Calculations on SiPd₂ (I4/mmm) with PBEsol+DMFT yield a Sommerfeld coefficient γ of 2.064 mJ/(mol K²). In the lab, SiPd2 (P-62m) shows a Sommerfeld coefficient of 1.659 mJ/(mol K²) (low-temperature specific heat).